Calculations on SrAu6In4 [P-6] with DFT-r2SCAN yield a volume of 22 Å³/atom.
Calculations on BaAu$_{2}$SiS$_{3}$Se [P1] (P1 order with 40% unlike pairs) with DFT-HSE06 yield a volume of 26 Å³/atom.
With DFT-r2SCAN, we obtain for MgZrF$_{6}$ (magnesium fluorozirconate) [P4/mmm] (P4/mmm order with 33% unlike pairs) a volume of 17 Å³/atom.
Calculations on InCr(BO3)2 [R-3] with r2SCAN+U+rVV10 yield a volume of 9 Å³/atom.